DFT results

Task: estimate the r2SCAN+D3(BJ) result for tetragonal Hf₂Pt₂AlSb in No. 122.
Answer: volume of the unit cell (Z = 4) 486.0 Å³ and volume per atom 20.25 Å³

Q: What does DFT-PBE give for TiNb3WSb4 in Cm?
A: The conventional cell volume (Z = 2) is 379.4 Å³ and the volume per atom is 21.08 Å³.

Q: What does DFT-r2SCAN give for tetragonal Tl₂SiXeF₆ in No. 139?
A: The cell volume V is 387.4 Å³ and the number of atoms in the cell is 20.

Q: What does rVV10 give for hexagonal PdIrNi₂Ge₂ in No. 187?
A: The volume of the unit cell (6 atoms) is 84.53 Å³ and the volume per atom is 14.09 Å³.

Q: What does DFT-r2SCAN give for 3R beta-CuCNS in R3m?
A: The cell volume V (hexagonal axes) is 203.5 Å³ and the number of formula units Z is 3.

Q: What does DFT (LDA) give for tetragonal In₂TeSe in No. 123?
A: The volume of the conventional unit cell is 99.17 Å³ and the number of formula units Z is 1.

Q: What does DFT-r2SCAN give for NaAgPdH4 in I-4m2?
A: The unit cell volume (14 atoms) is 158.9 Å³.

Task: estimate the r2SCAN+D3(BJ) result for triclinic K₂Sn₂Se₅S in No. 1.
Answer: unit-cell volume 301.2 Å³ and number of formula units Z 1

Task: estimate the DFT-r2SCAN result for FrKNaP in P-3m1.
Answer: cell volume (Z = 2) 304.6 Å³

Task: estimate the PET-MAD-S 1.6 (machine-learned potential) result for HfNb2Mo in P4/mmm.
Answer: volume of the conventional unit cell (Z = 1) 73.88 Å³ and volume per atom 18.47 Å³

Task: estimate the DFT-r2SCAN result for trigonal Rb₂PtC₂ in No. 164.
Answer: cell volume 131.6 Å³ and number of atoms in the cell 5

Task: estimate the DFT-r2SCAN result for monoclinic Hf₂Nb₂C₃ in No. 12.
Answer: volume of the conventional unit cell 188.0 Å³, number of formula units Z 2 and volume per atom 13.43 Å³

Task: estimate the DFT-PBEsol result for trigonal BaV₂PdO₈ in No. 147.
Answer: cell volume 168.1 Å³ and number of atoms in the cell 12

Task: estimate the DFT-PBEsol result for rhombohedral ScZnGa₂ in No. 166.
Answer: conventional cell volume (hexagonal axes) 207.3 Å³ and number of formula units Z 3

Task: estimate the DFT-HSE06 result for monoclinic SrAu₂ThO₄ in No. 10.
Answer: unit cell volume (Z = 1) 153.0 Å³

Task: estimate the r2SCAN+rVV10 result for C12H14CaN8 in P21/c.
Answer: unit cell volume 702.1 Å³, number of atoms in the cell 70 and volume per atom 10.03 Å³